DFT results

1. rhombohedral BiInTeSe₂ (R3m): HSE06 with spin-orbit coupling fraction of the valence-band-edge spin texture along a single axis (HSE06) 50 %, VB-edge spin splitting Δv from HSE06 158 meV, HSE06 Rashba coefficient αR at the VBM 2.12 eV Å, overall uniaxial spin fraction at the valence band maximum in HSE06 50 %, valley splitting Δv of the valence band edge at the HSE06 level 0.000 meV